compound	space group	measured	theory	result
beta-gallium(II) telluride	-	-	r²SCAN+rVV10 and r²SCAN	electron Fröhlich coupling constant 0.223; e⁻ polaron binding energy 5.5 meV; electron polaron effective mass 0.27 m₀; hole polaron coupling constant (Froehlich alpha) 0.272; hole polaron binding energy 6.8 meV; polaron-renormalized hole effective mass 0.27 m₀
magnesium orthosilicate (Mg2SiO4)	I-42d	Mg2SiO4 (forsterite, Pnma): band gap 8.7 eV (300 K, normal-incidence specular reflectance)	MS-B86bl	computed bandgap 5.11 eV